Computed values

| Formula | Space group | System | Method | Remark | Result |
|---|---|---|---|---|---|
| cubic Zn₄B₆O₁₂S | I4̄3m | - | DFT-r2SCAN | - | highest polar LO phonon frequency 1150 cm-1 |
| monoclinic SnPtS₃Se | Cm | 2D sheet, 3 ML | r²SCAN+D3(BJ) | doubtful | E_vac − E_CBM 5.08 eV |
| HgSnBiP | I212121 | - | HISS | - | V/N 30.4 Å^3/atom |
| orthorhombic NbGa₂ | Pnma | - | DFT-r2SCAN | - | modulus of elasticity in shear 88.8 GPa; modulus of elasticity in tension 221 GPa; lateral contraction ratio ν 0.24; mass density 8.01 g/cm^3; bulk modulus under hydrostatic loading 142 GPa; universal anisotropic index 0.14 |
| orthorhombic Sr₂PdSn | Amm2 | - | DFT-r2SCAN | - | C44 19.6 GPa; C55 11.6 GPa; C66 9.9 GPa |
| film of trigonal BaMg₂As₂ (0001) on cubic ZnSe (110) | - | - | r²SCAN+rVV10 | - | work per unit area to separate the interface into two free surfaces 0.700 J m⁻²; shortest interatomic distance across the interface 2.50 Å; interface dipole potential step ΔV -1.32 eV |
| Cu2CaGeTe4 | I-42m | -0.8% biaxial strain in the (100) plane | DFT-PBEsol | without LO-TO splitting | highest-frequency Γ mode without LO–TO splitting 225 cm-1 |
| Ag6S2F3 | P-1 | - | DFT-r2SCAN | - | Ag 4d PDOS at EF (states/eV/Ag atom) 0.26; S 3p PDOS at EF (states/eV/S atom) 0.76; F 2p PDOS at EF (states/eV/F atom) 0.13 |
| Heusler Ru2MnSi | Fm-3m | - | DFT-r2SCAN | - | interband contribution to ε2 at 3 eV 22; interband contribution to ε2 at 5 eV 9.8 |
| Rb6Zn2O5 | C2/m | - | DFT-r2SCAN | - | shortest Zn–O bond length 1.87 Å; shortest Rb–O bond length 2.71 Å |
| cubic GdCu₄Ag | F4̄3m | - | DFT-r2SCAN | - | magnetic moment 0.00 Bohr magnetons per atom |
| hexagonal LaC₈(101̄1) slab | P6/mmm | 12.7 Å thick film | DFT (LDA) | doubtful: it includes the strain energy of another functional's geometry | surface energy 1.77 J m⁻² |